First-principles data

Compound	Space group	Method	Result
K₂Mn₄GeS₃	Amm2, orthorhombic	r2SCAN meta-GGA	conventional cell volume 451.0 Å³; number of formula units Z 2; volume per atom 22.55 Å³
Ba₂GaSbO₆	Fm3̄m, cubic	DFT (PBEsol)	conventional cell volume (Z = 4) 519.3 Å³; volume per atom 12.98 Å³
Ru2Ge	P-62m	PET-OMAD-S (machine-learned potential)	conventional cell volume (Z = 3) 126.2 Å³
GeS₂	P4̄m2, tetragonal	r2SCAN+rVV10	conventional cell volume 67.65 Å³; number of atoms in the cell 3